1. Li7Ge2 (space group #65): r²SCAN with spin–orbit coupling (remark: The undoped crystal's own electrons and holes change the coefficient by 10 μV/K or more up to 10²¹ per cm³ at 300 K, up to 10²¹ at 600 K and up to 10²¹ at 900 K, and the second set's often at heavier doping and lower temperature too. Those values, of which some even have their sign reversed, hang on the overlap, and on giving electrons and holes the same relaxation time. r2SCAN can close a real gap. HSE06 gives these bands no gap) intrinsic S at T = 300 K (DOS scattering model) 3 μV/K, intrinsic S at T = 600 K (DOS scattering model) 2 μV/K, intrinsic S at T = 900 K (DOS scattering model) -1 μV/K